Computed values

At the AMSET without the carriers' screening of phonons (r²SCAN's bands fitted to HSE06's, with spin-orbit coupling) level, CFLaN₂ (space group Cmcm) shows a μn at 900 K from AMSET of 3 cm2/V·s, an n-type PF_max at 900 K calculated with AMSET of 2.2 μW/(cm K²), a Seebeck coefficient calculated with AMSET at 900 K and an electron concentration of 10¹⁹ cm⁻³ of -399 μV K⁻¹, a peak dimensionless figure of merit for electron carriers at 900 K with an assumed phonon thermal conductivity κph of 0.17, a second-best-axis μn at 900 K computed with AMSET of 3 cm2/V·s and an electron POP scattering rate at 900 K (undoped crystal) of 769.0 per ps.